Crystal  Space group  System  Theory  Remark  Result
C12H12Cl4N2O2U  P-1  -  r2SCAN  -  r2SCAN gap without the coupling 2.44 eV
Be1 Cl3 Cs1  C2/m  -  optPBE-vdW  -  mean electron mass 0.41 electron masses
Ag1 Sc2 Si2  P4/mbm  -  PBEsol  -  shear modulus 70 GPa; Young's modulus 172 GPa
zinc blende Si0.5Ge0.5  -  pair made of a H interstitial defect and Sb incorporated on the Si sublattice, long-range-ordered alloy  HSE06  Sb_Si–H_i can rearrange into a lower defect  net spin moment (charge +2) 0 μB
Cs2Pb3S4  C2/c  -  r²SCAN+rVV10  -  field gradient Vzz (Cs) -5.73 ×10²¹ V/m²; field gradient's asymmetry (Cs) 0.52; quadrupole coupling size (Cs) 0.475 MHz; highest NQR line (Cs) 0.099 MHz
Pt5 Ta1  C2/m  (001) biaxial strain, ε = +1.5%  MACE-MPA-0 (machine-learned potential)  without LO-TO splitting  top optical phonon 160 cm⁻¹
Cl3 O7 Pr3 Si2  P21  -  r2SCAN  signs depend on the cell's orientation  piezoelectric stress coefficient (e14) -0.19 C/m²; piezoelectric stress coefficient (e16) -0.11 C/m²; piezoelectric stress coefficient (e21) -0.14 C/m²; piezoelectric stress coefficient (e22) -0.65 C/m²; piezoelectric stress coefficient (e23) -0.32 C/m²; piezoelectric stress coefficient (e25) -0.21 C/m²
non-crystalline Si-N-C (36 at.% N and 5 at.% C, balance Si, 2.618 g/cm3)  -  -  r²SCAN+rVV10  a learned potential made the glass  pressure -3.8 GPa